DFT results

Compound & Symmetry & Method & Bulk elastic modulus [GPa] \\
\hline
ordered Hg0.5Cd0.5Te0.5Se0.5 & I212121 & r²SCAN+rVV10 & 48 \\
ScCdSbTe & P63mc & DFT-r2SCAN & 51 \\
Ir1 Lu6 O12 & R-3 & DFT-r2SCAN & 164 \\
F7 Sm1 Zr1 & P21/c & DFT-r2SCAN & 46 \\
Ga6 Mg1 Y1 & P4/mmm & DFT-r2SCAN & 67 \\
C4 Sc1 Ta2 Zr1 & I4/mmm & DFT-r2SCAN & 270 \\
Ag2 Ca3 Zn7 & R-3m & DFT-r2SCAN & 64 \\
F1 Gd1 Te1 & P4/nmm & DFT-PBEsol & 79 \\
In1 Lu2 O6 Sn3 & C2/m & MACE-MPA-0 (machine-learned potential) & 97 \\
O8 P2 Ti1 Y1 & C2 & r²SCAN+U & 76 \\
Ba6 F1 In2 O1 & Fm-3m & r²SCAN+rVV10 & 32 \\
Ta4CN3 & Pmm2 & MACE-MPA-0 (machine-learned potential) & 366 \\
C11H15N3O3 & P21 & r²SCAN+rVV10 & 12 \\
Al1 Ba2 Ge2 & Ibam & DFT-r2SCAN & 34 \\
hR24-tungsten triboride & - & DFT-r2SCAN & 300 \\
Mg2 O3 Sr1 & P-3m1 & DFT (LDA) & 137 \\